Calculated properties

compound & symmetry & theory & remark & result \\
\hline
zinc-blende CrP & - & DFT-PBEsol & another spin order may be lower & magnetic moment per formula unit 2.25 μB \\
cubic Fe2Ba3O5Br2 & I2_13 & r2SCAN+rVV10 & - & total spin moment 0.00 μB/formula unit \\
monoclinic Eu2SiS4 & P2_1/m & DFT-r2SCAN & - & total spin moment 14.0 μB/formula unit \\
Mn3GeC & Pm-3m & DFT-r2SCAN & - & total spin moment 3.0 μB/formula unit \\
Cs2ZrF6 & Fm-3m & DFT-r2SCAN & - & total spin moment 0.00 μB/formula unit \\
orthorhombic AlNiV & Cmcm & DFT-r2SCAN & - & magnetic moment 0.00 μB per formula unit \\
tetragonal AlGaNi2Fe2Ti2 & P-4m2 & MS0 & other calculations of this phase find no net moment & net moment m per formula unit 2.0 μ_B \\
tetragonal RhMoV2 & P4/mmm & DFT-r2SCAN & - & total moment μ_tot 0.99 μB per formula unit \\
hexagonal PtBaCl6 & P6_3/m & r2SCAN+rVV10 & - & total spin moment 0.00 μB per formula unit \\
rhombohedral In2Ti3 & R-3m & TM & other calculations of this phase find no net moment & net moment m per formula unit 1.35 μ_B \\
hexagonal AlFe3Nb2 & P6_3/mmc & DFT-r2SCAN & - & total spin moment 0.00 μB/formula unit \\
tetragonal TaHfN & P4/nmm & DFT-r2SCAN & - & magnetic moment 0.00 μB per formula unit \\
rhombohedral ErNaSe2 & R-3m & DFT-r2SCAN & 4f moments left out & magnetic moment 0.00 μB per formula unit \\
monoclinic V3Te4 & C2/m & DFT-PBEsol & - & total moment μ_tot 0.00 μB per formula unit \\
tetragonal Nb2YbLiO6F & I-4m2 & DFT-r2SCAN & - & total moment μ_tot 0.35 μB per formula unit \\
tetragonal NbNiLiO4 & P4_122 & DFT-HSE06 & - & net moment m per formula unit 0.00 μ_B \\
orthorhombic Co2Y7Se2 & Imm2 & DFT-r2SCAN & - & net magnetic moment 0.00 μB/formula unit \\
tetragonal Zn4AsPI2 & I-4 & HSEsol & - & total magnetic moment per formula unit 0.00 μB \\
Ruddlesden–Popper FeSr2O3F & - & r2SCAN+U & - & net magnetic moment 0.00 μB per formula unit \\
monoclinic VMo2Se6 & C2/m & DFT-HSE06 & another spin order may be lower & magnetic moment per formula unit 1.08 μB \\
orthorhombic Bi3Sc4Se & Cmmm & DFT-r2SCAN & - & total magnetic moment 0.00 μB per formula unit \\
Ta4Si5As3 & P4mm & DFT-r2SCAN & - & magnetic moment per formula unit 0.00 μB \\
tetragonal Ni3MnSr2Ge4 & P-4m2 & DFT-r2SCAN & - & magnetic moment per formula unit 3.38 μB \\
triclinic MnAg3I6O18 & P-1 & DFT-r2SCAN & - & total magnetic moment 4.00 μB per formula unit \\
monoclinic Bi5NaS8 & C2/m & r2SCAN+rVV10 & - & net moment 0.00 μB/formula unit \\
rhombohedral TiCrBiPbO6 & R3 & r2SCAN+U & - & net moment m per formula unit 0.00 μ_B \\
tetragonal SnLi2As2 & I-42d & DFT-r2SCAN & - & magnetic moment 0.00 μB/formula unit \\
rhombohedral AuBi2Te4 & R-3m & r2SCAN+rVV10 & - & total moment μ_tot 0.00 μB per formula unit \\
triclinic V2CuO6 & P-1 & DFT-r2SCAN & - & magnetic moment 1.00 μB/formula unit \\
tetragonal AlBe2AgTe4 & I-42m & r2SCAN+rVV10 & - & net magnetic moment 0.00 μB/formula unit \\
Mg4Cu3Zn11 & P-1 & DFT-r2SCAN & - & net magnetic moment 0.00 μB/formula unit \\
tetragonal Cr4W2GeSi & P4/mmm & r2SCAN+rVV10 & another spin order may be lower & net moment m per formula unit 4.10 μ_B \\